Simulation summary

## GaAl3As4 in P-3m1
PET-OMAD-S (machine-learned potential) results
cell volume V: 146.5 Å³
number of atoms in the cell: 8

## K4Ta2Se9 in P-1
r²SCAN results
cell volume V: 960.9 Å³
number of atoms in the cell: 30

## LiBr in F-43m
GGA-PBEsol results
cell volume V: 195.8 Å³
number of formula units Z: 4
volume per atom: 24.47 Å³

## GaNi3 in No. 139
HSE results
cell volume V: 88.86 Å³
number of atoms in the cell: 8

## GeSi3 in No. 5
MACE-MPA-0 (machine-learned potential) results
cell volume V: 306.3 Å³
number of formula units Z: 4

## NbCuAg in P63/mmc
r²SCAN results
cell volume V: 91.86 Å³
number of formula units Z: 2

## InNiY in No. 194
PET-OMat-S (machine-learned potential) results
cell volume V: 124.2 Å³
number of formula units Z: 2

## FeSc6Se2 in No. 189
SevenNet-0 (machine-learned potential) results
cell volume V: 177.6 Å³
number of formula units Z: 1

## ZnMg2Cd3Se5Te in No. 8
GGA-PBEsol results
cell volume V (Z = 2): 660.8 Å³

## copper indium diselenide (CuInSe2) in No. 156
LDA results
cell volume V: 92.88 Å³
number of formula units Z: 1

## wittichenite (Cu3BiS3)
HSEsol results
cell volume V (28 atoms): 525.6 Å³

## InPd2F7 in No. 18
r²SCAN results
cell volume V: 1127 Å³
number of atoms in the cell: 80

## LuSeO3F in No. 2
HSE results
remark: doubtful
cell volume V (12 atoms): 195.3 Å³

## Al2CO in P-4m2
r²SCAN results
cell volume V (4 atoms): 44.36 Å³
volume per atom: 11.09 Å³

## Ag24BiO32P7 in No. 197
r²SCANh results
cell volume V (Z = 2): 1773 Å³

## Pt3NbS4Se4 in No. 187
rev-vdW-DF2 results
cell volume V: 238.9 Å³
number of formula units Z: 1
volume per atom: 19.91 Å³